First-principles data

Crystal; Symmetry; Functional; Remark; Magnetic moment [μB per formula unit]
ZnBe4(CN2)5; P42/mmc; r2SCANh; -; 0.00
PdNi3; Fm-3m; r²SCAN; another spin order may be lower; 2.35
triclinic Ce₁₁O₂₀; P1̄; r²SCAN; the magnetic order is undecided; 4.00
orthorhombic Ba₄CuO₅; Immm; r²SCAN; -; 0.00